Calculated properties

## FeLaRuSi₂ (space group I4̄m2, tetragonal)
DFT (PBEsol) results
lattice constant a: 4.104 Å
lattice constant c: 9.852 Å
density: 7.044 g/cm³
mean distance to the nearest neighbour: 2.501 Å
shortest distance between two atoms: 2.324 Å

## Co₂FeSc (space group R3̄m, rhombohedral)
r2SCAN meta-GGA results
field gradient Vzz (Co): 5.73 ×10²¹ V/m²
field gradient's asymmetry (Co): 0.52
quadrupole coupling size (Co): 58.2 MHz
highest NQR line (Co): 12.1 MHz